Calculated properties

r2SCAN run on GaAl(BO3)2 in R-3 finished: constant-volume specific heat capacity at 298 K = 0.672 J/(g K)
r2SCAN and HSE06 run on Ca2SnMoO6 in #14 finished: wavenumber ν̃ of the most intense IR line = 332 cm^-1, IR intensity of the most intense mode = 1305 km/mol, ΣI_IR = 9853 km/mol, maximum polar-mode LO frequency ωLO = 741 cm^-1
r2SCAN+rVV10 run on Pt2Te3(0001) on top of MgO(100) finished: minimum atom–atom distance between film and substrate = 3.27 Å, interface dipole potential = 0.49 eV
r2SCAN with HSE06 band edges run on Sc on Ge(111) finished: Ec − EF at the interface = 0.319 eV, EF − Ev at the interface = 0.334 eV
r2SCAN run on diamond cubic Si in Fd-3m, S on Si's site next to Se on Si's site finished: binding energy for (S_Si–Se_Si) (q = +2) from S_Si (q = +1) + Se_Si (q = +1) (positive = bound) = 1.84 eV, binding energy for (S_Si–Se_Si) (q = +1) from S_Si (q = +1) + Se_Si (q = 0) (positive = bound) = 1.99 eV, binding energy for (S_Si–Se_Si) (q = 0) from S_Si (q = 0) + Se_Si (q = 0) (positive = bound) = 1.90 eV
r2SCAN run on Ba2PdAu4Ga3 in #115 finished: density of states at the Fermi energy = 0.43 per eV per atom
r2SCAN run on strontium hexafluorozirconate in #67, (111)-oriented surface, terminated by F (out of SrF), with F, F, Sr (out of SrF) and ZrF beneath finished: perpendicular relaxation of the outermost fluorine atoms away from the slab's central plane = 0.07 Å
PBEsol run on K5AgO2Te in #123 finished: E_f = -1.03 eV per atom
r2SCAN with HSE06 band edges run on Cu/CdTe(110) Schottky junction (remark: this method failed a lab check: a barrier's change between two contacts on one III–V crystal; this method failed a lab check: a barrier's change between two nitrides or other such compounds on Si or Ge) finished: Ec − EF at the interface = 0.14 eV, EF − Ev at the interface = 1.10 eV; vs lab value: Cu on CdTe: Schottky barrier for electrons 0.82 eV (300 K, n-type), Schottky barrier for holes 0.95 eV
HSE06 run on Cs2TlCl3 in Immm, -0.75% biaxial strain in the (001) plane finished: theoretical electronic band gap = 5.01 eV
r2SCAN + SOC run on tetrafluorobenzene in #15 finished: spin splitting ΔEVB = 0.00 meV, valence-band spin-splitting strength αv = 0.00 eV Å, SOC-induced conduction-band spin splitting = 0.00 meV, linear spin-splitting coefficient of the conduction band = 0.00 eV Å
r2SCAN run on SnGe2Si in #122 finished: hull distance = 38 meV/atom, cohesive energy (E_coh) = 3.88 eV per atom, crystal density = 4.92 g cm⁻³, formation energy per atom including spin-orbit coupling = 0.039 eV per atom
r2SCAN run on KNaPaF6 in #147 finished: hull distance = 0.0 meV/atom, cohesive energy (E_coh) = 5.22 eV per atom, crystal density = 5.12 g cm⁻³, formation energy per atom including spin-orbit coupling = -3.714 eV per atom
r2SCAN run on V2B3/c-BN(001) Schottky junction finished: specific interfacial energy = 5.28 J/m2
r2SCAN, against HSE06's band edges run on Be2PoTe in #122, Sb dopant on a Te site finished: acceptor transition level relative to the valence band maximum = 0.26 eV, distance of the deepest charge transition level from the closer band edge = 0.26 eV
r2SCAN+U run on Ba2VF6 in P21/c finished: net magnetization = 0.23 T
r2SCAN run on CuAu4Al3 in #139 finished: ε2 at 0.5 eV excluding the intraband (Drude) term = 78, ε2 at 0.75 eV excluding the intraband (Drude) term = 49, ε2 at 1 eV excluding the intraband (Drude) term = 37, ε2 at 1.25 eV excluding the intraband (Drude) term = 27, ε2 at 1.5 eV excluding the intraband (Drude) term = 28, ε2 at 2 eV excluding the intraband (Drude) term = 23
HSE12 run on CuIn2AsS2 in #119, (100)-oriented surface, film thickness 4.1 Å finished: theoretical electronic band gap = 2.10 eV
AM05 run on Cs2AgAuCl2Br4 in #139, I dopant on a Cl site, on 1 of 8 sublattice sites (remark: doubtful: it includes the strain energy of another functional's geometry) finished: energy of substitution = 0.49 eV
r2SCAN run on Ti4NbFe in C2/m finished: partial DOS of Ti 3d states at EF per eV and Ti atom = 0.94, partial DOS of Nb 4d states at EF per eV and Nb atom = 0.81, partial DOS of Fe 3d states at EF per eV and Fe atom = 0.36
r2SCAN run on Gd2CuO4 in Cmce, (311) surface, ending in half a plane of O over 2 O and Gd2O finished: theoretical band gap energy at the crystal face = 0.52 eV
r2SCAN+rVV10 run on Ca2V2O7(001) on top of BaAl2O4(0001) finished: ideal work of separation = 1.59 J/m2, minimum atom–atom distance between film and substrate = 1.81 Å, interface dipole potential = -0.21 eV
r2SCAN run on La3Pt4P4 in #71 finished: crystal density = 10.1 g cm⁻³
r2SCAN+rVV10 run on Sn2SiTe6 in #15 finished: highest principal lattice thermal conductivity (LTC) at 300 K from an r2SCAN phonon BTE calculation = 0.68 W/(m K)